Calculated properties

r²SCAN gives bixbyite-type Sm2O3 a one-dimensional rms displacement of Sm atoms at 298 K of 0.065 angstrom and a one-dimensional rms displacement of O atoms at 298 K of 0.078 angstrom.